First-principles data

Compound	Symmetry	Case	Functional	Longest Au bond length in the first coordination shell [Å]	Average transverse strain [%]
B19 TiAu	Pmma	+0.75% uniaxial strain along [010]	r²SCAN	3.006	-0.240